Calculated properties

PBE run on Hf1 Si1 Ta1 (Pnma) finished: M_tot per f.u. = 0.00 μ_B
r2SCAN run on AlB2-type ThAl2 finished: net magnetic moment = 0.00 μB per formula unit
PBE run on NaZn4Bi3 (R-3m) finished: magnetic moment = 0.00 μB/formula unit
r2SCAN run on Zr4Ti3 (P-6) finished: magnetic moment = 0.19 μB per formula unit
HSE06 run on FeCoGa (P63/mmc) finished: net moment = 4.23 μB/formula unit
r²SCAN+U run on Ca1 Fe3 O5 (Cmcm) finished: total spin moment = 0.00 μB per formula unit
r2SCAN run on NiF3 (nickel trifluoride) (R-3) finished: magnetic moment per formula unit = 1.0 μB
PBEsol+SOC run on VCu3 (P63/mmc) finished: total spin moment = 0.00 μB per formula unit
r²SCAN+rVV10 run on Ag1 In1 Se4 Zn2 (Pmn21) finished: magnetic moment per formula unit = 0.00 μB
r²SCAN+rVV10 run on Ag1 Ba12 Rh5 (C2/m) finished: net moment per formula unit = 0.00 μB
r2SCAN run on Ir1 La3 O7 (Cmcm) finished: net magnetic moment = 0.00 μB per formula unit
HSE06 run on Fe2 O6 Y1 (P-31m) (remark: other calculations of this phase find no net moment) finished: total spin moment = 5.00 μB per formula unit